TbH₃ in P-3c1 by HSE => undoped electrical conductivity over relaxation time at room temperature 0.0050 ×10¹⁸ per Ω m s, undoped electrical conductivity over relaxation time at 600 K 0.18 ×10¹⁸ per Ω m s, undoped electrical conductivity over relaxation time at 900 K 0.75 ×10¹⁸ per Ω m s
CdI2-type NiO₂ by r2SCAN+U with spin–orbit coupling (remark: The undoped crystal's own electrons and holes change the coefficient by 10 μV/K or more up to 10¹⁸ per cm³ at 900 K, and the second set's often at heavier doping and lower temperature too. Those values hang on the gap, and on giving electrons and holes the same relaxation time. HSE06 gives these bands a gap of 2.48 eV) => undoped electrical conductivity over relaxation time along the a axis at 900 K 0.0043 ×10¹⁸ per Ω m s, c-axis electrical conductivity per relaxation time σ/τ of the undoped material at 900 K 0.0028 ×10¹⁸ per Ω m s
Cu₃VTe₃Se in R3m by r2SCAN with spin–orbit coupling (remark: The undoped crystal's own electrons and holes change the coefficient by 10 μV/K or more up to 10¹⁸ per cm³ at 600 K and up to 10¹⁹ at 900 K, and the second set's often at heavier doping and lower temperature too. Those values hang on the gap, and on giving electrons and holes the same relaxation time. r2SCAN usually makes a gap too narrow. HSE06 gives these bands a gap of 1.03 eV) => undoped electrical conductivity over relaxation time at 600 K 0.027 ×10¹⁸ per Ω m s, undoped electrical conductivity over relaxation time at 900 K 0.35 ×10¹⁸ per Ω m s
Cu₂MoO₄ in Fddd by r2SCAN with spin–orbit coupling => undoped electrical conductivity over relaxation time at 900 K 0.00057 ×10¹⁸ per Ω m s
GeTe₂ in I-42d by r2SCAN with spin–orbit coupling (remark: The undoped crystal's own electrons and holes change the coefficient by 10 μV/K or more up to 10¹⁹ per cm³ at 600 K and up to 10²⁰ at 900 K, and the second set's often at heavier doping and lower temperature too. Those values, of which some even have their sign reversed, hang on the gap, and on giving electrons and holes the same relaxation time. r2SCAN usually makes a gap too narrow. HSE06 gives these bands a gap of 0.61 eV) => undoped electrical conductivity over relaxation time at room temperature 0.011 ×10¹⁸ per Ω m s, undoped electrical conductivity over relaxation time at 600 K 0.32 ×10¹⁸ per Ω m s, undoped electrical conductivity over relaxation time at 900 K 1.4 ×10¹⁸ per Ω m s
Sn₂Te₅ in C2/m by r2SCAN with spin–orbit coupling (remark: The undoped crystal's own electrons and holes change the coefficient by 10 μV/K or more up to 10¹⁸ per cm³ at 300 K, up to 10¹⁹ at 600 K and up to 10¹⁹ at 900 K, and the second set's often at heavier doping and lower temperature too. Those values hang on the gap, and on giving electrons and holes the same relaxation time. r2SCAN usually makes a gap too narrow. HSE06 gives these bands a gap of 0.32 eV) => undoped electrical conductivity over relaxation time at room temperature 0.084 ×10¹⁸ per Ω m s, undoped electrical conductivity over relaxation time at 600 K 0.74 ×10¹⁸ per Ω m s, undoped electrical conductivity over relaxation time at 900 K 2.2 ×10¹⁸ per Ω m s
Cu₂GeSe₃ in Cc by r2SCAN with spin–orbit coupling (remark: The undoped crystal's own electrons and holes change the coefficient by 10 μV/K or more up to 10¹⁹ per cm³ at 300 K, up to 10²⁰ at 600 K and up to 10²⁰ at 900 K, and the second set's often at heavier doping and lower temperature too. Those values, of which some even have their sign reversed, hang on the gap, and on giving electrons and holes the same relaxation time. r2SCAN usually makes a gap too narrow. HSE06 gives these bands a gap of 0.42 eV) => undoped electrical conductivity over relaxation time at room temperature 0.53 ×10¹⁸ per Ω m s, undoped electrical conductivity over relaxation time at 600 K 2.5 ×10¹⁸ per Ω m s, undoped electrical conductivity over relaxation time at 900 K 6.0 ×10¹⁸ per Ω m s
CaBi₂ in Cmcm by r2SCAN with spin–orbit coupling (remark: The undoped crystal's own electrons and holes change the coefficient by 10 μV/K or more up to 10²¹ per cm³ at 300 K, up to 10²¹ at 600 K and up to 10²¹ at 900 K, and the second set's often at heavier doping and lower temperature too. Those values, of which some even have their sign reversed, hang on the overlap, and on giving electrons and holes the same relaxation time. r2SCAN can close a real gap) => c-axis electrical conductivity per relaxation time σ/τ of the undoped material at room temperature 260 ×10¹⁸ per Ω m s, c-axis electrical conductivity per relaxation time σ/τ of the undoped material at 600 K 260 ×10¹⁸ per Ω m s, c-axis electrical conductivity per relaxation time σ/τ of the undoped material at 900 K 260 ×10¹⁸ per Ω m s
CuInMo₂O₈ in C2/c by HSE06 with spin–orbit coupling => undoped electrical conductivity over relaxation time at 600 K 0.00013 ×10¹⁸ per Ω m s, undoped electrical conductivity over relaxation time at 900 K 0.0091 ×10¹⁸ per Ω m s
Sr₂Bi₃ in Pnna by HSE06 with spin–orbit coupling => c-axis electrical conductivity per relaxation time σ/τ of the undoped material at room temperature 180 ×10¹⁸ per Ω m s, c-axis electrical conductivity per relaxation time σ/τ of the undoped material at 600 K 180 ×10¹⁸ per Ω m s, c-axis electrical conductivity per relaxation time σ/τ of the undoped material at 900 K 180 ×10¹⁸ per Ω m s
Ga₂Te₂Se in Cc by HSE06 with spin–orbit coupling => undoped electrical conductivity over relaxation time at 900 K 0.00013 ×10¹⁸ per Ω m s
RhBi2 in P21/c by HSE06 with spin–orbit coupling => undoped electrical conductivity over relaxation time at room temperature 12 ×10¹⁸ per Ω m s, undoped electrical conductivity over relaxation time at 600 K 22 ×10¹⁸ per Ω m s, undoped electrical conductivity over relaxation time at 900 K 34 ×10¹⁸ per Ω m s
Pb3O4 in P42/mbc by r2SCAN with spin–orbit coupling => undoped electrical conductivity over relaxation time along the a axis at 900 K 0.00089 ×10¹⁸ per Ω m s, c-axis electrical conductivity per relaxation time σ/τ of the undoped material at 900 K 0.00090 ×10¹⁸ per Ω m s
RuPS in P2₁/c by r2SCAN with spin–orbit coupling (remark: The undoped crystal's own electrons and holes change the coefficient by 10 μV/K or more up to 10¹⁸ per cm³ at 600 K and up to 10¹⁹ at 900 K, and the second set's often at heavier doping and lower temperature too. Those values hang on the gap, and on giving electrons and holes the same relaxation time. r2SCAN usually makes a gap too narrow. HSE06 gives these bands a gap of 1.23 eV) => undoped electrical conductivity over relaxation time at 600 K 0.012 ×10¹⁸ per Ω m s, undoped electrical conductivity over relaxation time at 900 K 0.21 ×10¹⁸ per Ω m s
YCuSnSeS₂ in Cmcm by r2SCAN with spin–orbit coupling (remark: The undoped crystal's own electrons and holes change the coefficient by 10 μV/K or more up to 10¹⁸ per cm³ at 900 K, and the second set's often at heavier doping and lower temperature too. Those values hang on the gap, and on giving electrons and holes the same relaxation time. r2SCAN usually makes a gap too narrow) => undoped electrical conductivity over relaxation time at 600 K 0.00013 ×10¹⁸ per Ω m s, undoped electrical conductivity over relaxation time at 900 K 0.011 ×10¹⁸ per Ω m s
Sc₂Te₃ in C2/m by HSE06 with spin–orbit coupling => undoped electrical conductivity over relaxation time along the third principal axis at room temperature 0.018 ×10¹⁸ per Ω m s, undoped electrical conductivity over relaxation time along the third principal axis at 600 K 0.51 ×10¹⁸ per Ω m s, undoped electrical conductivity over relaxation time along the third principal axis at 900 K 1.9 ×10¹⁸ per Ω m s
YWB₄ in Pbam by r2SCAN with spin–orbit coupling (remark: The undoped crystal's own electrons and holes change the coefficient by 10 μV/K or more up to 10¹⁸ per cm³ at 300 K, up to 10¹⁹ at 600 K and up to 10²⁰ at 900 K, and the second set's often at heavier doping and lower temperature too. Those values, of which some even have their sign reversed, hang on the gap, and on giving electrons and holes the same relaxation time. r2SCAN usually makes a gap too narrow. HSE06 gives these bands a gap of 0.44 eV) => undoped electrical conductivity over relaxation time along the a axis at room temperature 0.014 ×10¹⁸ per Ω m s, undoped electrical conductivity over relaxation time along the a axis at 600 K 0.67 ×10¹⁸ per Ω m s, undoped electrical conductivity over relaxation time along the a axis at 900 K 3.2 ×10¹⁸ per Ω m s, σb/τ (undoped, 300 K) 0.0073 ×10¹⁸ per Ω m s, σb/τ (undoped, 600 K) 0.37 ×10¹⁸ per Ω m s, σb/τ (undoped, 900 K) 1.9 ×10¹⁸ per Ω m s
ordered In₀.₅Ga₀.₅As₀.₅P₀.₅ in R3m by r2SCAN with spin–orbit coupling (remark: The undoped crystal's own electrons and holes change the coefficient by 10 μV/K or more up to 10¹⁸ per cm³ at 600 K and up to 10¹⁹ at 900 K, and the second set's often at heavier doping and lower temperature too. Those values, of which some even have their sign reversed, hang on the gap, and on giving electrons and holes the same relaxation time. r2SCAN usually makes a gap too narrow. HSE06 gives these bands a gap of 0.61 eV) => undoped electrical conductivity over relaxation time along the a axis at room temperature 0.0045 ×10¹⁸ per Ω m s, undoped electrical conductivity over relaxation time along the a axis at 600 K 0.18 ×10¹⁸ per Ω m s, undoped electrical conductivity over relaxation time along the a axis at 900 K 0.81 ×10¹⁸ per Ω m s, c-axis electrical conductivity per relaxation time σ/τ of the undoped material at room temperature 0.0020 ×10¹⁸ per Ω m s, c-axis electrical conductivity per relaxation time σ/τ of the undoped material at 600 K 0.079 ×10¹⁸ per Ω m s, c-axis electrical conductivity per relaxation time σ/τ of the undoped material at 900 K 0.32 ×10¹⁸ per Ω m s
Sb₂Te₂Se in R3m by HSE06 with spin–orbit coupling => undoped electrical conductivity over relaxation time along the a axis at 600 K 0.25 ×10¹⁸ per Ω m s, undoped electrical conductivity over relaxation time along the a axis at 900 K 1.4 ×10¹⁸ per Ω m s, c-axis electrical conductivity per relaxation time σ/τ of the undoped material at 600 K 0.073 ×10¹⁸ per Ω m s, c-axis electrical conductivity per relaxation time σ/τ of the undoped material at 900 K 0.49 ×10¹⁸ per Ω m s
orthorhombic Sb₂S₃ by HSE06 with spin–orbit coupling => undoped electrical conductivity over relaxation time at 900 K 0.00017 ×10¹⁸ per Ω m s
CoAuSe₂ in R-3m by r2SCAN with spin–orbit coupling (remark: The undoped crystal's own electrons and holes change the coefficient by 10 μV/K or more up to 10²⁰ per cm³ at 300 K, up to 10²⁰ at 600 K and up to 10²¹ at 900 K, and the second set's often at heavier doping and lower temperature too. Those values, of which some even have their sign reversed, hang on the overlap, and on giving electrons and holes the same relaxation time. r2SCAN can close a real gap. HSE06 gives these bands a gap of 0.36 eV) => undoped electrical conductivity over relaxation time along the a axis at room temperature 10 ×10¹⁸ per Ω m s, undoped electrical conductivity over relaxation time along the a axis at 600 K 14 ×10¹⁸ per Ω m s, undoped electrical conductivity over relaxation time along the a axis at 900 K 19 ×10¹⁸ per Ω m s, c-axis electrical conductivity per relaxation time σ/τ of the undoped material at room temperature 15 ×10¹⁸ per Ω m s, c-axis electrical conductivity per relaxation time σ/τ of the undoped material at 600 K 20 ×10¹⁸ per Ω m s, c-axis electrical conductivity per relaxation time σ/τ of the undoped material at 900 K 27 ×10¹⁸ per Ω m s
HgCd₅O₆ in C2/m by r2SCAN with spin–orbit coupling (remark: The undoped crystal's own electrons and holes change the coefficient by 10 μV/K or more up to 10²¹ per cm³ at 300 K, up to 10²¹ at 600 K and up to 10²¹ at 900 K, and the second set's often at heavier doping and lower temperature too. Those values hang on the overlap, and on giving electrons and holes the same relaxation time. r2SCAN can close a real gap) => undoped electrical conductivity over relaxation time along the third principal axis at room temperature 12 ×10¹⁸ per Ω m s, undoped electrical conductivity over relaxation time along the third principal axis at 600 K 18 ×10¹⁸ per Ω m s, undoped electrical conductivity over relaxation time along the third principal axis at 900 K 23 ×10¹⁸ per Ω m s
stannite-type Cu₂ZnGeTe₄ by r2SCAN with spin–orbit coupling (remark: The undoped crystal's own electrons and holes change the coefficient by 10 μV/K or more up to 10²⁰ per cm³ at 300 K, up to 10²⁰ at 600 K and up to 10²⁰ at 900 K, and the second set's often at heavier doping and lower temperature too. Those values, of which some even have their sign reversed, hang on the overlap, and on giving electrons and holes the same relaxation time. r2SCAN can close a real gap. HSE06 gives these bands a gap of 0.22 eV) => undoped electrical conductivity over relaxation time at room temperature 10 ×10¹⁸ per Ω m s, undoped electrical conductivity over relaxation time at 600 K 12 ×10¹⁸ per Ω m s, undoped electrical conductivity over relaxation time at 900 K 15 ×10¹⁸ per Ω m s
LiBaGe2 in Pnma by r2SCAN with spin–orbit coupling (remark: The undoped crystal's own electrons and holes change the coefficient by 10 μV/K or more up to 10²¹ per cm³ at 300 K, up to 10²¹ at 600 K and up to 10²¹ at 900 K, and the second set's often at heavier doping and lower temperature too. Those values hang on the overlap, and on giving electrons and holes the same relaxation time. r2SCAN can close a real gap. HSE06 gives these bands no gap) => undoped electrical conductivity over relaxation time at room temperature 170 ×10¹⁸ per Ω m s, undoped electrical conductivity over relaxation time at 600 K 170 ×10¹⁸ per Ω m s, undoped electrical conductivity over relaxation time at 900 K 170 ×10¹⁸ per Ω m s